rhombohedral Mn3PaSe6 in R3, rhombohedral
functional: r2SCAN meta-GGA
unit-cell volume (hexagonal axes, 30 atoms): 719.7 Å³

rhombohedral Fe7Cr6 in R-3m, rhombohedral
functional: PET-OMat-S (machine-learned potential)
unit-cell volume (hexagonal axes): 439.9 Å³
number of atoms in the cell: 39
volume per atom: 11.28 Å³

IrCo2 in Fd-3m
functional: r2SCAN meta-GGA
unit-cell volume: 290.8 Å³
number of formula units Z: 8

tetragonal hafnium titanate in P-4m2, tetragonal
functional: PET-MAD-S 1.6 (machine-learned potential)
unit-cell volume: 63.18 Å³
number of atoms in the cell: 6

triclinic AuRu(SO4)2 in P-1, triclinic
functional: r2SCAN meta-GGA
unit-cell volume (12 atoms): 165.5 Å³

tetragonal Ni7As2Te in I4/mmm, tetragonal
functional: r2SCAN meta-GGA
unit-cell volume: 261.0 Å³
number of atoms in the cell: 20

Li3Ni4SbO8 in C2/m
functional: r2SCAN+U
unit-cell volume: 299.8 Å³
number of atoms in the cell: 32

Mg3ZrO5 in P-1
functional: r2SCAN meta-GGA
unit-cell volume (Z = 8): 771.1 Å³

monoclinic BaMgZn in P2_1/c, monoclinic
functional: r2SCAN meta-GGA
unit-cell volume (12 atoms): 377.2 Å³

triclinic Cu2Be2O5 in P1, triclinic
functional: r2SCAN meta-GGA
unit-cell volume (Z = 8): 668.2 Å³

rhombohedral TlLuO2 in R-3m, rhombohedral
functional: r2SCAN meta-GGA
unit-cell volume (hexagonal axes, 12 atoms): 194.6 Å³

monoclinic Mg3Ag6Zn in P2_1/m, monoclinic
functional: r2SCAN meta-GGA
unit-cell volume: 346.4 Å³
number of atoms in the cell: 20

trigonal Ni4B9N9Br8 in P3m1, trigonal
functional: r2SCAN+rVV10
unit-cell volume: 463.2 Å³
number of atoms in the cell: 30

trigonal lithium strontium aluminum fluoride in P312, trigonal
functional: r2SCAN0
unit-cell volume (Z = 1): 112.3 Å³

RbK3Br4F4 in Amm2
functional: HSE06 hybrid DFT
unit-cell volume: 612.0 Å³
number of formula units Z: 2

cristobalite-type boron phosphate
functional: r2SCAN meta-GGA
unit-cell volume: 126.1 Å³
number of formula units Z: 2

CuSnSbS4 in Pnma
functional: r2SCAN+rVV10
unit-cell volume (28 atoms): 608.4 Å³

YScAl2O6 in I-42m
functional: RPBE
unit-cell volume (Z = 2): 204.1 Å³

Ru6Ir in P-3m1
functional: DFT (PBEsol)
unit-cell volume: 188.0 Å³
number of atoms in the cell: 14

hexagonal BaSb in P-62m, hexagonal
functional: PET-OMat-S (machine-learned potential)
unit-cell volume: 534.0 Å³
number of atoms in the cell: 12

trigonal Ta2PtAl3 in P3m1, trigonal
functional: r2SCAN meta-GGA
unit-cell volume (Z = 1): 98.60 Å³

tetragonal TiNbN2 in I4_1/amd, tetragonal
functional: DFT (PBEsol)
unit-cell volume (16 atoms): 158.8 Å³
volume per atom: 9.927 Å³

CoRuNi2Ge4 in Pm
functional: DFT (PBEsol)
unit-cell volume: 107.3 Å³
number of formula units Z: 1

orthorhombic Rb2FeO3 in Cmcm, orthorhombic
functional: r2SCAN+U
unit-cell volume (24 atoms): 477.6 Å³